## KAg3ZrSeS3 [R3m]
LAK results
unit cell volume (hexagonal axes): 789.3 Å³
number of atoms in the cell: 27

## ZrIrSn [P-62m]
PET-MAD-S 1.6 (machine-learned potential) results
cell volume: 173.0 Å³
number of atoms in the cell: 9

## CaCoCuGe2 [I-4m2]
r2SCAN results
volume of the unit cell (10 atoms): 168.8 Å³

## CsCuS6 [P-1]
PBEsol results
volume of the unit cell (Z = 4): 797.4 Å³

## Ta4RuRh3Ga2Al2 [Imm2]
HISS results
unit-cell volume: 358.1 Å³
number of formula units Z: 2

## Ga4Al2AsP5 [Cm]
GFN1-xTB (tight binding) results
conventional cell volume (Z = 2): 533.3 Å³
volume per atom: 22.22 Å³

## Rb3K2NaI6 [C2/m]
r²SCAN+rVV10 results
unit cell volume: 1053 Å³
number of atoms in the cell: 24

## Ta [Fm-3m]
LDA results
volume of the unit cell (4 atoms): 71.01 Å³
volume per atom: 17.75 Å³

## CuCdAlSe3 [Cm]
PBEsol results
volume of the unit cell (12 atoms): 280.3 Å³
volume per atom: 23.36 Å³

## Cu5O4 [P-1]
r²SCAN+U results
unit cell volume (Z = 1): 97.65 Å³

## Sb2O3 [P3221]
PBE results
conventional cell volume (Z = 3): 261.3 Å³

## Mg7S5Se2 [R-3m]
r2SCAN results
volume of the conventional unit cell (hexagonal axes, 42 atoms): 768.9 Å³

## TaNb4N5 [Amm2]
r2SCAN results
unit-cell volume: 217.1 Å³
number of formula units Z: 2
volume per atom: 10.85 Å³

## HoCo5Ga [Pnma]
PBE results
unit-cell volume (Z = 4): 376.0 Å³

## Li4Mg2Cd2BiSb3 [Fmm2]
r2SCAN results
conventional cell volume (48 atoms): 1201 Å³
volume per atom: 25.02 Å³

## MgCd8 [I4/mmm]
PBEsol results
conventional cell volume: 374.6 Å³
number of formula units Z: 2

## LiBeSb [P4/nmm]
HSE06 results
cell volume (6 atoms): 107.0 Å³
volume per atom: 17.83 Å³

## InGaPSb [P3m1]
PBEsol results
cell volume: 107.6 Å³
number of atoms in the cell: 4
volume per atom: 26.90 Å³

## aluminum niobate [Cmmm]
HSE06 results
unit-cell volume: 122.9 Å³
number of formula units Z: 2

## NbV3C2 [Imma]
r2SCAN results
volume of the conventional unit cell: 284.6 Å³
number of atoms in the cell: 24

## PbCd3Se4 [Cm]
LDA results
cell volume (Z = 2): 442.8 Å³

## Ni3Cu [Cmmm]
EAM (force field) results
conventional cell volume (Z = 2): 90.54 Å³
volume per atom: 11.32 Å³

## calcite-type aluminum orthoborate
r2SCAN results
unit cell volume (hexagonal axes): 237.0 Å³
number of formula units Z: 6
volume per atom: 7.900 Å³

## Ti4Zr2CoRh5 [I4/mmm]
PBEsol results
cell volume: 361.3 Å³
number of atoms in the cell: 24